Calculated properties

Task: estimate the PBE-1/2 on F 2p and O 2p result for ThPO3F3 (space group Cc, no. 9) (shells: F 2p O 2p).
Answer: excess of the least direct gap over the band gap in PBE-1/2 on F 2p and O 2p 0.00 eV